Simulation summary

crystal, space group, system, method, remark, result, lab value
Bi3SbO8, #2, -, GGA-PBEsol, -, static k value 25.9, -
WMgSr2N4, #59, -, HSE06, -, theoretical direct gap Eg^dir 2.69 eV; theoretical band gap in the presence of spin-orbit coupling 2.69 eV; theoretical minimum vertical band gap in the presence of SOC 2.69 eV, -
Sn2Cu2Sm, #129, -, r²SCAN, -, D_calc 8.32 g/cm³, -
Zn2Au4Mg5, #12, -, r²SCAN, -, interband contribution to ε2 at 3 eV 9.2; interband contribution to ε2 at 5 eV 2.9, -
W2NCl8, #2, -, r2SCAN+U+rVV10, -, band gap pressure coefficient -14.7 meV/GPa; theoretical dE_g/d ln V 0.18 eV; theoretical hydrostatic deformation potential of the lowest direct gap (dE/d ln V) 0.07 eV; logarithmic volume derivative of the magnetic moment 0.03; bulk modulus (K) 12.3 GPa, -
gamma-copper molybdate, #2, at 300 K, r²SCAN, -, phonon frequency below which 50% of the heat is carried 50 1/cm; phonon frequency below which 90% of the heat is carried 205 1/cm, -
K4Br3Cl, #65, -, r2SCAN+SOC, -, r2SCAN+SOC band gap 5.07 eV, -
potassium yttrium polyphosphate (KYP4O12), #15, at 600 K, r²SCAN, -, lattice thermal conductivity κL of an individual 100 nm crystallite along the a axis 1.1 W/mK; lattice thermal conductivity κL of an individual 100 nm crystallite along the b axis 1.0 W/mK; lattice contribution to the thermal conductivity along c within one grain of size 100 nm 0.97 W/mK, -
C8H3NOS2, P21/c, -, r2SCAN+rVV10, -, energy separation between the two highest valence bands 0.00 eV, -
Ba3Se2S, #164, hole carriers, r2SCAN+SOC, -, peak τ-scaled power factor σS²/τ at 300 K 16 ×10¹⁰ W/(m K² s); peak τ-scaled power factor σS²/τ at 600 K 35 ×10¹⁰ W/(m K² s); peak τ-scaled power factor σS²/τ at 900 K 48 ×10¹⁰ W/(m K² s), -
Y2Zn3Sn, Pmm2, -, r²SCAN, -, N_4d(EF) of Y in states/(eV·Y atom) 1.33; N_3d(EF) of Zn in states/(eV·Zn atom) 0.018; N_5s(EF) of Sn in states/(eV·Sn atom) 0.010; N_5p(EF) of Sn in states/(eV·Sn atom) 0.24, -
hcp Re, P63/mmc, -, r²SCAN, -, ΔHf 0.00 eV per atom, -
AgTaWO6, R3, -, r²SCAN, signs depend on the cell's orientation, linear electro-optic coefficient r33 39.3 pm/V; linear electro-optic coefficient r51 34.9 pm/V; linear electro-optic coefficient r13 20.4 pm/V; linear electro-optic coefficient r22 19.8 pm/V; linear electro-optic coefficient r11 12.6 pm/V; linear electro-optic coefficient r41 6.14 pm/V, -
FeIr3, I4/mmm, -, r2SCAN+rVV10, -, total magnetic moment per atom 0.88 μB per atom, -
zinc metasilicate (ZnSiO3), #72, +1% uniaxial strain along [001], r²SCAN, -, ε∞ (isotropic average) 2.577; mean long-wavelength refractive index 1.605, unstrained ZnSiO3 (amorphous): refractive index 1.65 (at 589 nm)
P21/m Ir4Si5(001) on I-42d ZnGeAs2(100), -, -, r2SCAN+rVV10, -, minimum interfacial distance 2.40 Å; dipole potential step across the interface 0.59 eV, -
Ca3MgC6, Pm, -, r²SCAN, -, ε∞ (isotropic average) 5.718; mean long-wavelength refractive index 2.391, -
InSr5Ge2, #140, -, r²SCAN, -, electric field gradient Vzz at In -12.7 ×10²¹ V/m²; EFG asymmetry parameter η at the In site 0.00; abs(CQ) for In 237 MHz; highest NQR transition frequency for In 39.5 MHz; electric field gradient Vzz at Ge 10.9 ×10²¹ V/m²; EFG asymmetry parameter η at the Ge site 0.45, -
NbTi, #59, -, LDA, doubtful: it includes the strain energy of another functional's geometry, ΔHf 0.05 eV per atom, -
WAlYO6, #163, conduction electrons, r2SCAN+SOC, -, peak thermoelectric power factor per relaxation time at 300 K for a thermopower magnitude of 100 μV/K or more 4.6 ×10¹⁰ W/(m K² s), -
ZnSiAsP, I212121, P vacancy, HSE06, -, (+1/0) CTL above the VBM 0.70 eV; donor ionization energy (+1/0) 1.11 eV; acceptor ionization energy (0/−1) 0.98 eV; (0/−1) CTL below the CBM 0.84 eV, -
Ba8Mn8O21, Pm, -, r2SCAN+U, -, valence-band separation Ev1 − Ev2 within the VBM spin channel 0.15 eV, -
SnGaAgSe4, #82, -, r2SCAN and r2SCAN+rVV10, -, highest longitudinal-optic (LO) polar mode frequency 264 1/cm, -
Zn3Pd4Fe, #123, -, r²SCAN, -, largest spin magnetic moment in an atom-centered sphere 3.36 μ_B, -